First-principles data

[DFT-HSE06] Ni2AgGa2 [P-3m1], on the lattice of Pt2AgGa2: computed band gap = 0.00 eV
[DFT-PBEsol] TiRuO3 [P21/m, monoclinic] (remark: doubtful): mean electron mass = 1.40 electron masses